Computed values

YSbTe4 [P4/nmm] | r2SCAN+rVV10 | unit-cell volume (Z = 2): 359.4 Å³
HfZrVNi [P4mm] | BEEF-vdW (remark: doubtful) | unit-cell volume (4 atoms): 68.80 Å³ | volume per atom: 17.20 Å³